PBEsol+SOC run on UPt(11-20) surface in No. 166, 4.3 Å film finished: surface energy = 1.99 J/m²